First-principles data

We ran DFT-PBEsol on zincblende calcium telluride and found that its unit cell volume (Z = 4) is 343.9 Å³.